Formula, Space group, Method, E_surf [J/m2], Electron work function [eV]
Ti3AsN, Cmcm, "r2SCAN, for its lowest face", 1.37, 3.80
Ta₃AlB₈, No. 191, "r2SCAN, for its lowest face", 1.13, 4.70
NiAs-type TiAs, -, "r2SCAN, for its lowest face", 1.29, 4.69
Fe₂Co₁₃, No. 2, "r2SCAN+rVV10, for its lowest face", 2.75, 5.17